Computed values

When PbGa2O4 (space group Ama2) is calculated with DFT (r2SCAN), the conduction-band effective mass is 1.15 m₀.

We ran DFT (PBEsol) on rock-salt sodium fluoride (space group No. 225) (-2% uniaxial strain along [110]) and found that its conduction-band effective mass is 0.56 m₀.

We ran GLLB-SC on PbBrCl (space group P4/nmm) (remark: doubtful) and found that its conduction-band effective mass is 0.61 m₀.

We ran DFT (PBEsol) on Zn₂STe (space group No. 115) (+1.2% biaxial strain in the (001) plane) and found that its conduction-band effective mass is 0.12 m₀.